compound	symmetry	functional	remark	result
K2Ba3Nb2Re2O13	Cmcm	r²SCAN	-	magnetic moment 0.00 μB per formula unit
trigonal Co2 Fe3 Pt1	No. 164	GGA-PBE	another spin order may be lower	magnetic moment per formula unit 12.65 μB